r²SCAN predicts that LuAlCO [P63mc] has an effective mass of conduction electrons within the a–b plane of 0.34 m0 and an effective electron mass in the c direction of 1.6 m0.
HSE06 predicts that a S-on-C substitution complexed with the Si vacancy (S_C–V_Si) in 4H-silicon carbide [#186] (remark: S_C–v_Si can rearrange into a lower defect; v_Si can rearrange into a lower defect) has a pairing energy (> 0 is attractive) for S_C•• + V_Si′ ⇌ (S_C–V_Si)• of 3.49 eV, a pairing energy (> 0 is attractive) for S_C•• + V_Si′′ ⇌ (S_C–V_Si)× of 4.58 eV, a pairing energy (> 0 is attractive) for S_C• + V_Si′′ ⇌ (S_C–V_Si)′ of 5.34 eV and a pairing energy (> 0 is attractive) for S_C• + V_Si′′′ ⇌ (S_C–V_Si)′′ of 5.77 eV.
r²SCAN predicts that hexagonal Cu6GaZn [#187] has a volume of 12.0 Å^3/atom.
r²SCAN gives Mg8RhAg2 [C2/m] a PDOS(EF) of rhodium 4d orbitals per eV per atom of Rh of 0.40 and a PDOS(EF) of silver 4d orbitals per eV per atom of Ag of 0.021.
r2SCAN and r2SCAN+rVV10 predicts that orthorhombic As2O6S [#18] has a largest component of the Pockels tensor of 4.03 pm/V, a maximum n³r of 23.5 pm/V and a maximum n³r/ε with ε along the applied field of 2.89 pm/V.
r2SCAN+U predicts that orthorhombic O8PaRuV2 [#65] has an energy offset ΔE to the next same-spin valence band of 0.30 eV.
r²SCAN gives orthorhombic Cu5InZn7 [#44] a n(Cu 3d) per atom summed over filled states of 9.8, a Cu 3d-band center vs. EF (occupied states) of -3.57 eV, a n(Zn 3d) per atom summed over filled states of 10, a Zn 3d-band center vs. EF (occupied states) of -7.92 eV, a n(In 5s) per atom summed over filled states of 1.5 and an In 5s-band center vs. EF (occupied states) of -5.83 eV.
r2SCAN+rVV10 with HSE06 band edges predicts that Ia-3 Lu2O3(110) on P-43m Cu3TaSe4(110) has a valence band offset of the film with respect to the substrate of -1.76 eV and a conduction band offset of the film with respect to the substrate of 1.57 eV.
HSE06 gives a Cl-on-O substitution (Cl_O) in rhombohedral BCoO3 [#167] a (+/0) CTL above the VBM of 2.27 eV and a (+/0) CTL below the CBM of 1.00 eV.
r2SCAN+rVV10 predicts that a-Ta0.4Si0.39Hf0.21O2.2 (remark: a learned potential made the glass) has a harmonic specific heat at 100 K of 0.145 J/g·K, a harmonic specific heat at 150 K of 0.215 J/g·K, a harmonic specific heat at 200 K of 0.271 J/g·K, a harmonic specific heat at 250 K of 0.316 J/g·K, a harmonic specific heat at 300 K of 0.351 J/g·K and a harmonic specific heat at 400 K of 0.400 J/g·K.
HSE06 predicts that V on Si's site in amorphous SiO2 (mean over sites) (remark: this method missed its lab check; a learned potential made the glass; HSE06 spreads holes too much in silica) has a vertical defect level above Ev, charge state +1 to 0 of 3.83 eV, a vertical (Franck–Condon) +1 → 0 transition level below the CBM of 3.66 eV, a vertical defect level above Ev, charge state 0 to +1 of 1.28 eV, a vertical (Franck–Condon) 0 → +1 transition level below the CBM of 6.21 eV, a vertical defect level above Ev, charge state 0 to -1 of 6.12 eV and a vertical (Franck–Condon) 0 → -1 transition level below the CBM of 1.37 eV.
PET-OMat-S (machine-learned potential) predicts that tetragonal AgCo2Ta [#123] has a lowest zone-centre optic mode frequency (negative when imaginary) of 106.9 cm^-1.
evGW0@r2SCAN predicts that trigonal CdMgSSe [#156] (+1% biaxial strain parallel to (0001)) has a theoretical direct gap Eg,dir of 2.622 eV.
r2SCAN+rVV10 predicts that orthorhombic IrO5Ru [#63] has a max. atomic moment of 0.27 Bohr magnetons, a saturation magnetisation μ_0M_s of 0.00 T, a magnitude of the spin polarization at the Fermi level of 0.00 % and a lowest energy among non-FM spin configurations, referenced to FM of -8 meV per magnetic atom.
r²SCAN gives monoclinic Al8Fe3 [#15] a shear modulus of 93.4 GPa, a Young modulus of 220 GPa, a Poisson coefficient of 0.18, a density ρ of 4.27 g/cm^3, a B of 113 GPa and an AU of 0.09.
r²SCAN predicts that orthorhombic Ca7N6Ti [#72] has an energy above the ground-state hull of 27 meV atom⁻¹, an atomisation energy per atom of 4.61 eV/atom and a density ρ of 2.99 g/cm^3.
WC gives monoclinic ordered Cd0.6Zn0.4Se [#8] a formation energy from the elements of -0.57 eV/atom.
HSE06 gives tetragonal AlN7Sc6 [#139] a density ρ of 4.281 g/cm^3, a mean nearest-neighbor separation of 2.159 angstrom, a length of lattice vector a of 3.147 angstrom, a c of 30.91 angstrom and a mean Al-site bond distance (CN = 6) of 2.168 angstrom.
r²SCAN gives cubic MnSe4Zn3 [#215] (evaluated at temperature T = 300 K) a phonon frequency below which 50% of the heat is carried for a grain size of 100 nm of 61 cm^-1 and a phonon frequency below which 90% of the heat is carried for a grain size of 100 nm of 126 cm^-1.
PET-MAD-S 1.6+D3(BJ) (machine-learned potential) gives tetragonal Al2BGaN4 [#82] a lowest zone-centre optic mode frequency (negative when imaginary) of 291.6 cm^-1.
PBEsol gives tetragonal CoMnSi4 [#123] (remark: without LO-TO splitting) an ω_max(Γ) of 524 cm^-1.
r2SCAN+U predicts that yttrium iron garnet (YIG) has an avg. Bader vol. (Y) of 12.1 Å^3, an avg. Bader vol. (Fe) of 8.7 Å^3 and an avg. Bader vol. (O) of 13.2 Å^3.
r²SCAN predicts that the Mössbauer signal from 151Eu nuclei in pyrochlore europium stannate has an isomer shift at Eu nuclei (EuF3 standard) of 0.7 mm/s.
r²SCAN gives Bi2MgO6 [P42/mnm] a theoretical band-gap energy of 0.10 eV. Experimentally, it has an optical gap of 1.8 eV (diffuse reflectance).